Calculated properties

Compound, Space group, System, Functional, Remark, Result
orthorhombic La3GaO6, "Cmc21, no. 36", "Zr_{La}, Wyckoff position 4a (0, 0.11, 0)", DD-RSH-CAM, -, transition level above valence band (+1/-1) 5.17 eV; transition level below conduction band (+1/-1) 1.57 eV
tetragonal Zr3SiO8, "I-42m, no. 121", "Ni_{Zr}, Wyckoff position 4d (0, 0.5, 0.25)", r²SCAN with HSE06 band edges, -, transition level above valence band (-1/-2) 2.06 eV; transition level below conduction band (-1/-2) 3.59 eV; transition level above valence band (-2/-3) 5.36 eV; transition level below conduction band (-2/-3) 0.29 eV
Rb2Pt3S4, Fmmm, P on S's site, r²SCAN+rVV10 with HSE06 band edges, -, transition level above valence band (+1/0) 0.41 eV; transition level below conduction band (+1/0) 1.96 eV; transition level above valence band (0/-1) 0.91 eV; transition level below conduction band (0/-1) 1.45 eV
trigonal SrAs2O6, "P-31m, no. 162", F_{O}, r²SCAN with HSE06 band edges, further charges may be stable, transition level above valence band (+1/-1) 4.42 eV; transition level below conduction band (+1/-1) 1.18 eV
orthorhombic MgB2C2, "Cmce, no. 64", "B_{C}, Wyckoff site 8f, x = 0, y = 0.08, z = 0.77", r²SCAN with HSE06 band edges, further charges may be stable, transition level above valence band (0/-1) 0.74 eV; transition level below conduction band (0/-1) 1.15 eV
CdSe, P63mc, "F on Se's site, site 2b at 1/3 2/3 0.44", DD-RSH-CAM, -, transition level above valence band (+1/0) 2.04 eV; transition level below conduction band (+1/0) 0.02 eV
Mg2PN3, Cmc21, Nd on Mg's site, HSE, 4f levels left out, transition level above valence band (+1/0) 4.00 eV; transition level below conduction band (+1/0) 1.06 eV; transition level above valence band (0/-1) 4.14 eV; transition level below conduction band (0/-1) 0.92 eV; transition level above valence band (-1/-3) 4.93 eV; transition level below conduction band (-1/-3) 0.13 eV
O0.6667Si0.3333 glass, -, "Eu_{Si}, mean of the individual site values", HSE, this method failed its lab check; a learned potential made the glass; HSE06 spreads holes too much in silica, transition level above valence band (0/-1) 2.31 eV; transition level below conduction band (0/-1) 5.18 eV; transition level above valence band (-1/-2) 7.00 eV; transition level below conduction band (-1/-2) 0.49 eV